Crystal	Symmetry	Case	Functional	Remark	Result
ZrPtZn	P-62m	-	WC	-	density of states within about 0.4 eV of the Fermi energy 0.648 states/eV per atom
BaGa	I4/mmm	Sn substituting for Ga, 25% Sn	DFT-PBEsol	doubtful: the cells may differ in a second way, such as a distortion that only some of them made, so their differences needn't come from the stated change	density of states within about 0.4 eV of the Fermi energy 0.674 states/eV per atom
PdAg₂Cu₃Sn₆	P3m1	+2% uniaxial strain along [0001]	vdW-DF-cx	-	density of states within about 0.4 eV of the Fermi energy 0.367 states/eV per atom
La8SnSb3Te4	R-3m	neutral Te vacancy (site 1 of 2), 32-atom cell	DFT (LDA)	-	density of states within about 0.4 eV of the Fermi energy 0.471 states/eV per atom
TaSn₃SSe₇	P3m1	-	r2SCAN+D3(BJ)	-	density of states within about 0.4 eV of the Fermi energy 0.207 states/eV per atom; Hill shear modulus 22.04 GPa; E_Hill 54.78 GPa; elastic tensor component C11 122.3 GPa; elastic tensor component C12 33.87 GPa; elastic tensor component C13 11.35 GPa
Cs₄CrGeBr₁₂	R3̄m	-3% uniaxial strain along [0001]	DFT-PBEsol	-	density of states within about 0.4 eV of the Fermi energy 0.757 states/eV per atom; spin polarization near the Fermi level 30.51 %; largest single-site spin moment (m_max) 2.161 μB; E_strain 1.929 meV/atom; uniaxial normal stress (compression negative) -0.632 GPa
ZrCr₆Ge₆	P6/mmm	V_{Ge} (q = 0) defect (site 1 of 3), 39-atom cell	DFT (r2SCAN)	-	density of states within about 0.4 eV of the Fermi energy 0.727 states/eV per atom
Mn5Fe7Pd2Ni2	Pm	neutral Ni vacancy (next to 8 Fe and 4 Mn), 32-atom cell	DFT-PBEsol	doubtful	density of states within about 0.4 eV of the Fermi energy 1.222 states/eV per atom; spin polarization near the Fermi level -8.22 %; net spin magnetization integrated over the cell 28.48 μB; largest single-site spin moment (m_max) 2.627 μB